DFT results

r2SCAN with HSE06 band edges gives the oxygen self-interstitial (Oᵢ) in monoclinic Zn₂As₂O₇ (space group C2/c, #15) (remark: further charges may be stable) a ZPL position for electron capture by a center of charge -1 of 2.02 eV, a structural relaxation energy after a defect of charge -1 captures an electron of 1.43 eV, an avg. phonon energy (e⁻ capture at q = -1) of 59 meV and a classical CC-diagram barrier to nonradiative electron trapping by a defect of charge -1 of 0.06 eV.
r2SCAN+rVV10 with HSE06 band edges predicts that Mg on Ga's site in K6Na3GaSb4 (space group P63/mmc) (remark: further charges may be stable) has a ZPL position for electron capture by a center of charge 0 of 0.61 eV, a structural relaxation energy after a defect of charge 0 captures an electron of 0.42 eV, an avg. phonon energy (e⁻ capture at q = 0) of 18 meV, a lower limit of the Huang-Rhys parameter for electron capture at q = 0 of 23.4 and a classical CC-diagram barrier to nonradiative electron trapping by a defect of charge 0 of 0.02 eV.
r2SCAN+rVV10 with HSE06 band edges predicts that Zn on Se's site in MgZnSe2 (space group Cm) (site 2a at 0.93 0 0.32) (remark: further charges may be stable) has a zero-phonon transition energy for hole capture by the q = 0 defect of 1.61 eV, a structural relaxation energy after a defect of charge 0 captures a hole of 0.82 eV, a ⟨ħω⟩ (h⁺ capture, initial q = 0) of 16 meV, a HR factor S, lower limit (h⁺ capture, charge state 0) of 50.4, a ΔEb (classical, nonradiative hole capture, q = 0) of 0.19 eV and a luminescence peak if a centre of charge 0 captures a hole radiatively of 0.79 eV.
r2SCAN with HSE06 band edges predicts that a missing aluminum atom (VAl) in rhombohedral CdAl₄As₄Se (space group R3m, #160) (position 3a, x/a = 0, y/b = 0, z/c = 0.59) (remark: further charges may be stable) has a ZPL position for electron capture by a center of charge 0 of 1.50 eV and a structural relaxation energy after a defect of charge 0 captures an electron of 1.40 eV.
r2SCAN+rVV10 with HSE06 band edges gives a hydrogen interstitial (Hᵢ) in monoclinic P₂S₇ (space group P2₁/c, #14) a zero-phonon transition energy for hole capture by the q = 0 defect of 1.77 eV, a structural relaxation energy after a defect of charge 0 captures a hole of 1.09 eV, a ⟨ħω⟩ (h⁺ capture, initial q = 0) of 25 meV, a HR factor S, lower limit (h⁺ capture, charge state 0) of 43.4, a ΔEb (classical, nonradiative hole capture, q = 0) of 0.11 eV and a luminescence peak if a centre of charge 0 captures a hole radiatively of 0.68 eV.
r2SCAN with HSE06 band edges predicts that interstitial Ti in 4H-SiC (space group P63mc) has a zero-phonon transition energy for hole capture by the q = +1 defect of 1.96 eV, a structural relaxation energy after a defect of charge +1 captures a hole of 0.39 eV, a ⟨ħω⟩ (h⁺ capture, initial q = +1) of 91 meV, a HR factor S, lower limit (h⁺ capture, charge state +1) of 4.3, a ΔEb (classical, nonradiative hole capture, q = +1) of 1.62 eV and a luminescence peak if a centre of charge +1 captures a hole radiatively of 1.58 eV.
r2SCAN+rVV10 with HSE06 band edges gives H vacancy in C20H14O2 (space group P-1) (site 2i at 0.46 0.85 0.29) a ZPL position for electron capture by a center of charge +1 of 2.62 eV, a structural relaxation energy after a defect of charge +1 captures an electron of 0.38 eV, an avg. phonon energy (e⁻ capture at q = +1) of 88 meV, a classical CC-diagram barrier to nonradiative electron trapping by a defect of charge +1 of 3.34 eV, a PL peak position for radiative electron capture by the +1 charge state of 2.25 eV and a photoluminescence linewidth at 300 K for recombination of a conduction-band electron with the defect in charge state +1 of 0.44 eV.
DD-RSH-CAM predicts that cadmium on the tin site (CdSn) in rutile SnO₂ (remark: further charges may be stable) has a ZPL position for electron capture by a center of charge -1 of 2.18 eV, a structural relaxation energy after a defect of charge -1 captures an electron of 0.66 eV, an avg. phonon energy (e⁻ capture at q = -1) of 66 meV, a lower limit of the Huang-Rhys parameter for electron capture at q = -1 of 10.0, a classical CC-diagram barrier to nonradiative electron trapping by a defect of charge -1 of 0.87 eV and a PL peak position for radiative electron capture by the -1 charge state of 1.52 eV.
r2SCAN+rVV10 with HSE06 band edges gives tin on the bismuth site (SnBi) in alpha-Bi₂O₂(SeO₃) (4c (0.38, 0.25, 0.47)) a ZPL position for electron capture by a center of charge 0 of 2.34 eV, a structural relaxation energy after a defect of charge 0 captures an electron of 1.22 eV, an avg. phonon energy (e⁻ capture at q = 0) of 46 meV, a lower limit of the Huang-Rhys parameter for electron capture at q = 0 of 26.6, a classical CC-diagram barrier to nonradiative electron trapping by a defect of charge 0 of 0.26 eV and a PL peak position for radiative electron capture by the 0 charge state of 1.12 eV.
r2SCAN with HSE06 band edges predicts that carbon on the arsenic site (CAs) in monoclinic Ti₂RhIrAs₂ (space group Pm, #6) (Wyckoff site 1b, x = 0.12, y = 0.5, z = 0.88) (remark: further charges may be stable) has a ZPL position for electron capture by a center of charge 0 of 1.41 eV, a structural relaxation energy after a defect of charge 0 captures an electron of 0.41 eV, an avg. phonon energy (e⁻ capture at q = 0) of 23 meV, a lower limit of the Huang-Rhys parameter for electron capture at q = 0 of 18.3, a classical CC-diagram barrier to nonradiative electron trapping by a defect of charge 0 of 0.60 eV and a PL peak position for radiative electron capture by the 0 charge state of 1.00 eV.
r2SCAN+rVV10 with HSE06 band edges gives a missing carbon atom (VC) in monoclinic C₇H₁₀N₂ (space group P2₁/c, #14) (atomic position 4e: 0.24, 0.66, 0.52) (remark: further charges may be stable; From another starting structure this defect rearranged the whole cell, so a lower form exists, its energies are upper limits, and its levels may be wrong) a ZPL position for electron capture by a center of charge +1 of 3.95 eV, a structural relaxation energy after a defect of charge +1 captures an electron of 0.79 eV, a PL peak position for radiative electron capture by the +1 charge state of 3.16 eV and a photoluminescence linewidth at 300 K for recombination of a conduction-band electron with the defect in charge state +1 of 0.74 eV.
r2SCAN+rVV10 with HSE06 band edges predicts that a missing selenium atom (VSe) in monoclinic Se₂S (space group C2, #5) (remark: From another starting structure this defect rearranged the whole cell, so a lower form exists, its energies are upper limits, and its levels may be wrong) has a ZPL position for electron capture by a center of charge 0 of 1.27 eV, a structural relaxation energy after a defect of charge 0 captures an electron of 0.24 eV, an avg. phonon energy (e⁻ capture at q = 0) of 11 meV, a lower limit of the Huang-Rhys parameter for electron capture at q = 0 of 21.6, a classical CC-diagram barrier to nonradiative electron trapping by a defect of charge 0 of 1.12 eV and a PL peak position for radiative electron capture by the 0 charge state of 1.03 eV.
r2SCAN with HSE06 band edges gives the tantalum self-interstitial (Taᵢ) in monoclinic AlTaO₄ (space group C2/m, #12) a zero-phonon transition energy for hole capture by the q = +3 defect of 2.92 eV, a structural relaxation energy after a defect of charge +3 captures a hole of 1.01 eV, a ⟨ħω⟩ (h⁺ capture, initial q = +3) of 66 meV, a HR factor S, lower limit (h⁺ capture, charge state +3) of 15.3 and a luminescence peak if a centre of charge +3 captures a hole radiatively of 1.91 eV.
DD-RSH-CAM gives boron on the nitrogen site (BN) in β-Si₃N₄ (crystallographic site 2c: x/a = 1/3, y/b = 2/3, z/c = 0.25) a zero-phonon transition energy for hole capture by the q = -1 defect of 4.39 eV, a structural relaxation energy after a defect of charge -1 captures a hole of 1.00 eV, a ⟨ħω⟩ (h⁺ capture, initial q = -1) of 75 meV, a HR factor S, lower limit (h⁺ capture, charge state -1) of 13.4, a ΔEb (classical, nonradiative hole capture, q = -1) of 2.89 eV and a luminescence peak if a centre of charge -1 captures a hole radiatively of 3.39 eV.
r2SCAN with HSE06 band edges gives nitrogen on the oxygen site (NO) in orthorhombic SrIn₂O₄ (space group Pnma, #62) (4c (0.29, 0.25, 0.83)) a zero-phonon transition energy for hole capture by the q = -1 defect of 1.93 eV, a structural relaxation energy after a defect of charge -1 captures a hole of 0.70 eV, a ⟨ħω⟩ (h⁺ capture, initial q = -1) of 42 meV and a luminescence peak if a centre of charge -1 captures a hole radiatively of 1.23 eV.
r2SCAN with HSE06 band edges predicts that a hydrogen interstitial (Hᵢ) in pyrite PtP₂ has a ZPL position for electron capture by a center of charge 0 of 0.97 eV, a structural relaxation energy after a defect of charge 0 captures an electron of 0.18 eV, an avg. phonon energy (e⁻ capture at q = 0) of 157 meV, a lower limit of the Huang-Rhys parameter for electron capture at q = 0 of 1.2, a classical CC-diagram barrier to nonradiative electron trapping by a defect of charge 0 of 0.84 eV and a PL peak position for radiative electron capture by the 0 charge state of 0.79 eV.
r2SCAN with HSE06 band edges predicts that chlorine on the oxygen site (Cl_O) in orthorhombic SrVO₂(SeO₃)F (space group Pbca, #61) (8c (0.13, 0.61, 0.39)) has a zero-phonon transition energy for hole capture by the q = 0 defect of 3.09 eV, a structural relaxation energy after a defect of charge 0 captures a hole of 1.45 eV, a ⟨ħω⟩ (h⁺ capture, initial q = 0) of 46 meV, a HR factor S, lower limit (h⁺ capture, charge state 0) of 31.7, a ΔEb (classical, nonradiative hole capture, q = 0) of 0.46 eV and a luminescence peak if a centre of charge 0 captures a hole radiatively of 1.64 eV.
r2SCAN+rVV10 with HSE06 band edges gives a missing bismuth atom (VBi) in monoclinic Sr₄BiI₅ (space group C2/m, #12) (remark: further charges may be stable) a ZPL position for electron capture by a center of charge +2 of 1.66 eV, a structural relaxation energy after a defect of charge +2 captures an electron of 0.45 eV, an avg. phonon energy (e⁻ capture at q = +2) of 11 meV, a lower limit of the Huang-Rhys parameter for electron capture at q = +2 of 40.2, a classical CC-diagram barrier to nonradiative electron trapping by a defect of charge +2 of 0.81 eV and a PL peak position for radiative electron capture by the +2 charge state of 1.21 eV.
r2SCAN with HSE06 band edges gives N on O's site in Ca2BiO2(AsO4) (space group Cmc21) (site 4a at 0 0.18 0.76) a ZPL position for electron capture by a center of charge 0 of 2.76 eV, a structural relaxation energy after a defect of charge 0 captures an electron of 0.90 eV, an avg. phonon energy (e⁻ capture at q = 0) of 61 meV, a lower limit of the Huang-Rhys parameter for electron capture at q = 0 of 14.7, a classical CC-diagram barrier to nonradiative electron trapping by a defect of charge 0 of 0.97 eV and a PL peak position for radiative electron capture by the 0 charge state of 1.86 eV.
r2SCAN with HSE06 band edges gives Cl on O's site in Sn2O(SO4) (space group P-421c) (site 8e at 0.15 0.32 0.44) a ZPL position for electron capture by a center of charge +1 of 2.35 eV and a classical CC-diagram barrier to nonradiative electron trapping by a defect of charge +1 of 0.03 eV.
r2SCAN with HSE06 band edges predicts that Al on Ge's site in Ge(SeO3)2 (space group P21/c) has a ZPL position for electron capture by a center of charge 0 of 4.37 eV, a structural relaxation energy after a defect of charge 0 captures an electron of 1.00 eV, an avg. phonon energy (e⁻ capture at q = 0) of 72 meV, a lower limit of the Huang-Rhys parameter for electron capture at q = 0 of 13.9, a classical CC-diagram barrier to nonradiative electron trapping by a defect of charge 0 of 2.85 eV and a PL peak position for radiative electron capture by the 0 charge state of 3.37 eV.
r2SCAN with HSE06 band edges predicts that fluorine on the sulfur site (FS) in monoclinic Sr₃B₂S₆ (space group C2/c, #15) (site (0.22, 0.31, 0.78), multiplicity 8, Wyckoff letter f) has a zero-phonon transition energy for hole capture by the q = 0 defect of 2.40 eV, a structural relaxation energy after a defect of charge 0 captures a hole of 1.51 eV, a luminescence peak if a centre of charge 0 captures a hole radiatively of 0.89 eV and a spectral width of the emission at T = 300 K (h⁺ capture, initial q = 0) of 0.78 eV.
HSE gives the antimony self-interstitial (Sbᵢ) in cubic Ga₇AlSb₈ (space group F4̄3m, #216) a ZPL position for electron capture by a center of charge +1 of 0.69 eV, a structural relaxation energy after a defect of charge +1 captures an electron of 0.15 eV, a PL peak position for radiative electron capture by the +1 charge state of 0.54 eV and a photoluminescence linewidth at 300 K for recombination of a conduction-band electron with the defect in charge state +1 of 0.21 eV.
r2SCAN with HSE06 band edges gives magnesium on the indium site (MgIn) in cubic Ba₂InSbO₆ (space group Fm3̄m, #225) (remark: further charges may be stable) a ZPL position for electron capture by a center of charge 0 of 1.89 eV, a structural relaxation energy after a defect of charge 0 captures an electron of 0.91 eV, an avg. phonon energy (e⁻ capture at q = 0) of 52 meV, a lower limit of the Huang-Rhys parameter for electron capture at q = 0 of 17.4, a classical CC-diagram barrier to nonradiative electron trapping by a defect of charge 0 of 0.26 eV and a PL peak position for radiative electron capture by the 0 charge state of 0.97 eV.